Computed values

Calculations on NiRuPt14 in Amm2 with r2SCAN meta-GGA yield a total moment μ_tot of 0.00 μB per formula unit.
Calculations on CaPbMgWO6 in P2_1, #4 with r²SCAN+rVV10 yield a total moment μ_tot of 0.00 μB per formula unit.
With PBE+U, we obtain for Na2CuFeF6 (sodium copper iron fluoride) in P2_1/c, #14 (remark: another spin order may be lower) a total moment μ_tot of 3.0 μB per formula unit.
Calculations on intermetallic ZrCd2Tl in P4/mmm, #123 with r2SCAN meta-GGA yield a total moment μ_tot of 0.00 μB per formula unit.
With optB88-vdW, we obtain for gallium monosulfide in R-3m, #166 a total moment μ_tot of 0.00 μB per formula unit.
Calculations on CoSeBr in Pmmn, #59 with r2SCAN meta-GGA yield a total moment μ_tot of 0.06 μB per formula unit.
Calculations on KNa3H4 in R-3m with r²SCAN+rVV10 yield a total moment μ_tot of 0.00 μB per formula unit.
Calculations on Th2TiWN6 (thorium titanium tungsten nitride) in Fm-3m, #225 with r2SCAN meta-GGA yield a total moment μ_tot of 0.00 μB per formula unit.
Calculations on intermetallic NiPtZn2 in Pmmm, #47 with r2SCAN meta-GGA yield a total moment μ_tot of 0.00 μB per formula unit.
With r2SCAN meta-GGA, we obtain for Ti3Pd2AuBN2 in P3m1, #156 a total moment μ_tot of 0.00 μB per formula unit.
With HSEsol, we obtain for Co3O4 in Fd-3m a total moment μ_tot of 0.00 μB per formula unit.
With r²SCAN+rVV10, we obtain for Na6Cd2O2(O2)3 in P-6m2, #187 a total moment μ_tot of 0.00 μB per formula unit.
With r2SCAN meta-GGA, we obtain for PtAgC (platinum silver carbide) in P3, #143 a total moment μ_tot of 0.00 μB per formula unit.
Calculations on CdI2-type iron diiodide with rev-vdW-DF2 yield a total moment μ_tot of 0.00 μB per formula unit.
With r²SCAN+rVV10, we obtain for PaOF3 in Cmmm a total moment μ_tot of 0.00 μB per formula unit.
With r²SCAN+U, we obtain for FeCr2V3(PO4)6 in P1 a total moment μ_tot of 3.00 μB per formula unit.
With r²SCAN+D3(BJ)-ATM, we obtain for C14H20CuF12N2O2 in P2/c, #13 (remark: another spin order may be lower) a total moment μ_tot of 1.00 μB per formula unit.
With r2SCAN meta-GGA, we obtain for LiSn2As3 (lithium tin arsenide) in Cmc2_1, #36 a total moment μ_tot of 0.00 μB per formula unit.
Calculations on NaLiTe (sodium lithium telluride) in Pnma, #62 with HSE06+D3 yield a total moment μ_tot of 0.00 μB per formula unit.
With r²SCAN+D4, we obtain for NbOBr2F in Imm2, #44 a total moment μ_tot of 0.00 μB per formula unit.
With r²SCAN+rVV10, we obtain for Na2CrHf2Te6 (sodium chromium hafnium telluride) in C2/m, #12 a total moment μ_tot of 3.95 μB per formula unit.
Calculations on Co4Al3Ge (cobalt aluminum germanide) in P4/mmm, #123 with HISS (remark: doubtful: the cells may be in different spin or electronic states, so their differences needn't come from the stated change; another spin order may be lower) yield a total moment μ_tot of 3.05 μB per formula unit.
Calculations on BaCoV3O8 (barium cobalt vanadium oxide) in R-3m, #166 with PBE+U (remark: another spin order may be lower) yield a total moment μ_tot of 6.01 μB per formula unit.
With r2SCAN meta-GGA, we obtain for Mo3CrB4 (molybdenum chromium boride) in Imm2, #44 a total moment μ_tot of 0.00 μB per formula unit.
Calculations on CdNi(CN)4 in Immm, #71 with r2SCAN meta-GGA yield a total moment μ_tot of 0.00 μB per formula unit.
Calculations on Ag3RuF7 in Cm with B3LYP (remark: other calculations of this phase find no net moment) yield a total moment μ_tot of 2.00 μB per formula unit.
With r2SCAN meta-GGA, we obtain for intermetallic CoNi2Zn3 in Cmmm, #65 a total moment μ_tot of 1.43 μB per formula unit.
With MN15-L, we obtain for Cu4ZnCdO8 in F-43m a total moment μ_tot of 7.98 μB per formula unit.
Calculations on B2 rhodium aluminide in Pm-3m, #221 with DFT (PBEsol) yield a total moment μ_tot of 0.00 μB per formula unit.
With r2SCAN meta-GGA, we obtain for NaLaSe2 (sodium lanthanum selenide) in R-3m, #166 a total moment μ_tot of 0.00 μB per formula unit.
Calculations on intermetallic Tb2Ni6InAl9 in P6/mmm, #191 with r2SCAN meta-GGA (remark: 4f moments left out) yield a total moment μ_tot of 0.00 μB per formula unit.
With r2SCAN meta-GGA, we obtain for Li2NiH5 (lithium nickel hydride) in P4/mmm, #123 a total moment μ_tot of 0.00 μB per formula unit.